Q: What does DFT-r2SCAN give for TiAl3 in I4/mmm?
A: The volume of the unit cell is 497.9 Å³ and the number of formula units Z is 8.

Q: What does DFT-PBE give for Ga3AlZn6O12 in Pm?
A: The volume of the unit cell (22 atoms) is 251.7 Å³ and the volume per atom is 11.44 Å³.

Task: estimate the PET-OMAD-S (machine-learned potential) result for ordered Hf0.5Ti0.5C in Pmmn.
Answer: volume of the unit cell (8 atoms) 88.95 Å³ and volume per atom 11.12 Å³

Q: What does DFT-r2SCAN give for RuY3 in Pnma?
A: The volume of the unit cell is 429.8 Å³ and the number of atoms in the cell is 16.

Q: What does DFT-r2SCAN give for Sn2MnLa in P4/nmm?
A: The volume of the unit cell (8 atoms) is 213.8 Å³.

Task: estimate the DFT (LDA) result for BiBaLi in P63/mmc.
Answer: volume of the unit cell 187.1 Å³, number of formula units Z 2 and volume per atom 31.18 Å³

Q: What does PBE+D3(BJ) give for Se in P3121?
A: The volume of the unit cell is 73.35 Å³, the number of atoms in the cell is 3 and the volume per atom is 24.45 Å³.

Q: What does DFT-HSE06 give for PbCd2ZnSe4 in P1?
A: The volume of the unit cell (Z = 2) is 451.1 Å³.

Q: What does r2SCAN+rVV10 give for Ag8BaSe6 in R-3?
A: The volume of the unit cell (hexagonal axes) is 1102 Å³ and the number of formula units Z is 3.

Q: What does DFT-r2SCAN give for Sn3TlCa4 in P4/mmm?
A: The volume of the unit cell (8 atoms) is 228.6 Å³.

Q: What does revPBE give for cubic magnesium germanide?
A: The volume of the unit cell (Z = 4) is 270.8 Å³.

Task: estimate the DFT-PBEsol result for Cu4AuHf in F-43m.
Answer: volume of the unit cell (24 atoms) 321.8 Å³ and volume per atom 13.41 Å³

Task: estimate the rev-vdW-DF2 result for WSnTe4 in P-6m2.
Answer: volume of the unit cell (Z = 1) 168.6 Å³ and volume per atom 28.11 Å³

Q: What does OFR2 give for ReAl in Pm-3m?
A: The volume of the unit cell (Z = 1) is 27.95 Å³.

Task: estimate the B3LYP result for half-Heusler CoZrSb.
Answer: volume of the unit cell (12 atoms) 228.4 Å³

Task: estimate the DFT-PBE result for Ga5AlAs6 in Cm.
Answer: volume of the unit cell (Z = 2) 573.9 Å³